formula & symmetry & theory & result \\
\hline
SrLaAgSe₃ & Cmcm & DFT (PBEsol) & cell volume (24 atoms) 635.3 Å³; volume per atom 26.47 Å³ \\
dolomite-type MgB₂SnO₆ & - & r2SCAN meta-GGA & volume of the unit cell (hexagonal axes) 287.3 Å³; number of formula units Z 3; volume per atom 9.576 Å³ \\
fergusonite LuNbO₄ & C2/c & r2SCAN meta-GGA & unit cell volume (24 atoms) 286.1 Å³ \\
PdAlSn & F-43m & HSE06 hybrid DFT & volume of the conventional unit cell 233.0 Å³; number of atoms in the cell 12; volume per atom 19.42 Å³ \\
CoNi₂Si₆ & Immm & DFT-LDA & volume of the conventional unit cell (18 atoms) 222.8 Å³ \\
SrTiSn₃ & P6₃/mmc & SevenNet-l3i5 (machine-learned potential) & unit cell volume (Z = 2) 264.8 Å³ \\
TiVMo₂N₄ & P-6m2 & DFT (PBEsol) & unit cell volume 74.64 Å³; number of formula units Z 1; volume per atom 9.330 Å³ \\
NbWSe₄ & Cm & rev-vdW-DF2 & volume of the conventional unit cell (Z = 2) 253.0 Å³ \\
La₄ThBi₅ & I4/m & r²SCAN+rVV10 & unit cell volume (Z = 2) 713.2 Å³ \\
Ag3Sb & Pmm2 & MACE-MPA-0 (machine-learned potential) & volume of the conventional unit cell 80.94 Å³; number of atoms in the cell 4 \\
Zr & Fm-3m & PET-MAD-S 1.6 (machine-learned potential) & conventional cell volume (4 atoms) 94.50 Å³ \\
Ba₂Mg₆Si₃ & P-62m & r2SCAN meta-GGA & volume of the conventional unit cell 285.7 Å³; number of atoms in the cell 11; volume per atom 25.97 Å³ \\
WPtCu & P4/nmm & r2SCAN meta-GGA & conventional cell volume (6 atoms) 85.08 Å³ \\
Na4MoO5 & C2/c & DFT (PBE) & unit cell volume 528.8 Å³; number of formula units Z 4; volume per atom 13.22 Å³ \\
Ge3As2P & C2/m & rev-vdW-DF2 & volume of the conventional unit cell 541.9 Å³; number of atoms in the cell 24 \\
LaNiCd & P-62m & r2SCAN meta-GGA & unit cell volume (9 atoms) 198.2 Å³ \\
Cd2GeSiP4 & I-4 & MACE-MPA-0+D3(BJ) (machine-learned potential) & unit cell volume (16 atoms) 347.9 Å³; volume per atom 21.75 Å³ \\
TlCa₂Cl₅ & Cmcm & r²SCAN+rVV10 & volume of the unit cell 911.0 Å³; number of atoms in the cell 32 \\
BaCaF₂Cl₂ & Imma & PET-MAD-S 1.6 (machine-learned potential) & unit cell volume 500.8 Å³; number of formula units Z 4; volume per atom 20.87 Å³ \\
AuIn & Cmcm & DFT (PBEsol) & conventional cell volume (8 atoms) 164.2 Å³; volume per atom 20.53 Å³ \\
AgCu2PSe4 & I-42m & r2SCAN meta-GGA & cell volume (Z = 2) 348.1 Å³ \\
SnSe₂ & I-42d & HSE06+D3 & unit cell volume 346.0 Å³; number of formula units Z 4 \\
Li2SrSiO4 & I-42m & r2SCAN meta-GGA & unit cell volume (16 atoms) 177.8 Å³ \\
Tm₂PdPtAs₂ & P-4m2 & r2SCAN meta-GGA & cell volume V (6 atoms) 127.0 Å³; volume per atom 21.16 Å³ \\